Calculated properties

gadolinium oxytelluride [I4/mmm] (temperature: 300) was studied in Boltzmann equation in r2SCAN (remark: without scattering by spins), where its isotropic average of the lattice thermal conductivity tensor at 300 K (Boltzmann transport, r2SCAN meta-GGA) equals 4.98 W m-1 K-1, its r2SCAN phonon thermal conductivity κ$_{ph}$ in the direction of poorest heat conduction at 300 K equals 1.92 W m-1 K-1 and its κ$_{L}$,max/κ$_{L}$,min (r2SCAN, 300 K) equals 3.4.

Tl$_{2}$In$_{10}$Sn$_{3}$Te$_{19}$ [C2] (temperature: 300) was studied in Boltzmann equation in r2SCAN+rVV10, where its isotropic average of the lattice thermal conductivity tensor at 300 K (Boltzmann transport, r2SCAN meta-GGA) equals 0.26 W m-1 K-1, its 300 K lattice thermal conductivity (LTC) in the lowest-κ direction from r2SCAN Boltzmann transport calculations equals 0.24 W m-1 K-1, its ratio of largest to smallest principal lattice thermal conductivity at 300 K from the phonon Boltzmann equation at the r²SCAN level equals 1.24, its average frequency-normalised phonon broadening at 300 K from r2SCAN including dispersion interactions equals 3.5 % and its relative coherence contribution to the lattice thermal conductivity at 300 K (dispersion-corrected r2SCAN) equals 39 %.